Compound  Space group  Method  Result
Al3Ga2Zn3  Immm  r2SCAN meta-GGA  absorptive part of the interband relative permittivity at 0.5 eV 176; absorptive part of the interband relative permittivity at 0.75 eV 62; absorptive part of the interband relative permittivity at 1 eV 26; absorptive part of the interband relative permittivity at 1.25 eV 20; absorptive part of the interband relative permittivity at 1.5 eV 29; absorptive part of the interband relative permittivity at 2 eV 34
Yb2TbPrS6  P21/m  r²SCAN+rVV10  EF-referenced center of mass of the occupied S 3p partial DOS -2.00 eV